* C [Fd-3m], (110) surface, ending in half a plane of C over C, from the bulk band edges: r2SCAN meta-GGA surface ionization potential 5.68 eV; vs experiment: C (diamond, Fd-3m): surface ionisation energy = 6.02 eV (298 K, photoelectric threshold)
* BiSbS3 [Pnma], (101) surface, ending in S over S, from the bulk band edges: r2SCAN+rVV10 surface ionization potential 6.23 eV
* (001)-oriented tetragonal CsPb2Cl5 surface, a half-occupied layer of Cs termination above 2 Cl, from the bulk band edges: r2SCAN+rVV10 surface ionization potential 5.53 eV
* (101)-oriented t-AlF3 surface: r2SCAN meta-GGA surface ionization potential 9.41 eV